Simulation summary

Task: estimate the r2SCAN result for LiAgHgSnS$_{3}$Te (Cc).
Answer: energy relative to the P1 order 67.16 meV/atom

Task: estimate the r2SCANh result for Au$_{2}$N$_{4}$TeSe (P-1) (P-1 order with 67% unlike pairs) (remark: doubtful: it includes the strain energy of another functional's geometry).
Answer: energy relative to the P1 order -3.497 meV/atom